Simulation summary

| formula | symmetry | system | method | remark | result |
|---|---|---|---|---|---|
| CsK2(CO3)2 | #12 | - | DFT-r2SCAN | - | formation energy -1.72 eV per atom |
| Au5In | #12 | - | DFT-r2SCAN | - | field gradient Vzz (In) -2.15 ×10²¹ V/m²; field gradient's asymmetry (In) 0.08; quadrupole coupling size (In) 40.1 MHz; highest NQR line (In) 6.67 MHz |
| Rb2K3TlBr6 | #12 | - | r²SCAN+rVV10 | - | distance to the next valence band 0.65 eV |
| Cd4SeS3 | #121 | temperature: 300, grain: 50 | DFT-r2SCAN | - | lattice thermal conductivity in its best direction at 300 K by the Boltzmann equation in r2SCAN 8.66 W/(m K); mean lattice thermal conductivity with one isotope of each element at 300 K by the Boltzmann equation in r2SCAN 8.81 W/(m K); share of the heat-carrying phonons' scattering that is by four-phonon collisions at 300 K by the Boltzmann equation in r2SCAN 32.3 %; free path beyond which half of the heat is carried at 300 K by the Boltzmann equation in r2SCAN 211.1 nm; lattice thermal conductivity along a at 300 K by the Boltzmann equation in r2SCAN 8.66 W/(m K); lattice thermal conductivity along b at 300 K by the Boltzmann equation in r2SCAN 8.66 W/(m K) |
| pyrochlore Nd2Tc2O7 | - | - | DFT-HSE06 | 4f levels left out | calculated least direct gap 2.97 eV |
| Sr3PtGe3 | #12 | - | DFT-r2SCAN | - | states at the Fermi level 0.35 per eV per atom |
| TlHg2InF8 | #2 | - | DFT-r2SCAN | - | distance to the next valence band 1.21 eV |
| MgAl2S4/SnSe2 van der Waals heterostructure | - | - | r²SCAN+rVV10 with HSE06 band edges | - | electron barrier from the lower sheet into the upper 2.13 eV |
| P63/mmc GaS(0001) on Fm-3m ScN(100) | - | - | r²SCAN+rVV10 with HSE06 band edges | - | valence offset (film less substrate) -1.78 eV; conduction offset (film less substrate) -0.43 eV |
| Sc3Ge2 | #148 | - | DFT-r2SCAN | - | nearest neighbours (Sc–Ge) 2.70 Å |
| SrS3 | #113 | holes | HSE06 + spin-orbit coupling | - | Seebeck coefficient at 600 K (doping 1e+18 per cm³) 799 μV/K; Seebeck coefficient at 600 K (doping 1e+19 per cm³) 601 μV/K; Seebeck coefficient at 600 K (doping 1e+20 per cm³) 403 μV/K; Seebeck coefficient at 600 K (doping 1e+21 per cm³) 210 μV/K |
| V2AlN(11-20) slab | #194 | 7.1 Å thick layer | DFT-r2SCAN | - | surface energy 2.47 J/m² |
| C7H5BrO2 | #15 | - | r²SCAN+rVV10 shifted to the HSE06 gap | - | onset of direct absorption at 1 per μm 4.13 eV; calculated onset above band gap 0.00 eV; onset of direct absorption at 10 per μm 4.22 eV; direct absorption at 589 nm 0.00 per μm; efficiency of an ideal solar cell 0.5 μm thick by direct absorption 0.0 % |
| rhombohedral double perovskite Ba2LaIrO6 | - | - | DFT-r2SCAN | - | density 7.41 g/cm³ |
| CoPd4Ag | #123 | - | r²SCAN + spin-orbit coupling | - | orbital moments (spins along c, Co) 0.108 μB; orbital moments (spins along a, Co) 0.088 μB |
| cubic TiW(100) [bcc (100)]/tetragonal SnO2(100) | - | - | r²SCAN+rVV10 | this method failed a lab check: work of separation | work of separation 4.33 J/m² |
| Ru2P on diamond(001) | - | - | DFT-r2SCAN | - | interface energy 3.84 J/m² |
| Sr3GeO5 | #215 | - | DFT-r2SCAN | - | formation energy -2.72 eV per atom |
| Sr2Cu4Ga3Sn | #115 | v_Cu^{0} defect (site 3 of 3), 30-atom simulation cell, with respect to the elemental phases | SOGGA | doubtful: it includes the strain energy of another functional's geometry | formation energy 0.59 eV |
| Ba2Mn3Sb2O2(1 0 3) slab | #139 | terminated by MnO over BaMn | DFT-r2SCAN | - | work function 2.65 eV |
| ZnBrF | #14 | - | r²SCAN+rVV10 shifted to the HSE06 gap | - | refractive index at 589 nm (along b) 1.61; refractive index at 589 nm (nearly perpendicular to the bc plane) 1.67; refractive index at 589 nm (at 3° from c) 1.77 |
| bixbyite In2O3 | Ia-3 | Ga on In's site next to Zn on In's site | DFT-HSE06 | - | binding energy (positive if they attract) (Fermi level at mid-gap) 0.00 eV; binding energy (positive if they attract) (Fermi level at the conduction band's bottom) 0.00 eV; binding energy (positive if they attract) (between neutral defects) 0.19 eV |
| Y2Ag3BiS6 | #12 | - | DFT-r2SCAN | - | electron mass (along b) 0.21 m_e; electron mass (at 8° from c) 1.1 m_e; electron mass (at 8° from the normal to the bc plane) 6.8 m_e |
| MnPt3O6 | #65 | temperature: 300 K | r²SCAN+U | - | lattice thermal conductivity 32 W/(m K); isotopically pure lattice thermal conductivity 32 W/(m K); lattice thermal conductivity in 100 nm grains 14 W/(m K); lattice thermal diffusivity 12 mm²/s; isochoric heat capacity 2.67 MJ/(m³ K); heat capacity weighted anharmonic linewidth percent of frequency 0.75 |